Within r2SCAN with HSE06 band edges, an amorphous SiO₂ gate dielectric on AlₓGa₁₋ₓN (x = 0.25) (0001) (remark: a learned potential made the glass; doubtful; this method missed its lab check) is found to have an Ec(insulator) − Ev(semiconductor) of 6.37 eV.

amorphous Hf0.7Si0.3O2 on Si(001) was studied in r2SCAN with dielectric-dependent hybrid r2SCAN band edges (remark: a learned potential made the glass; doubtful; this method failed its lab check), where its Ec(insulator) − Ev(semiconductor) equals 2.98 eV.